| Crystal | Space group | Method | Remark | Result |
|---|---|---|---|---|
| Ag6Mo10O33 | P-1 | DFT-HSE06 | it relaxed far from the starting structure | conventional cell volume 705.6 Å³; number of atoms in the cell 49 |
| Ga3PSb2 | P3m1 | mBEEF | - | volume of the unit cell 154.9 Å³; number of formula units Z 1 |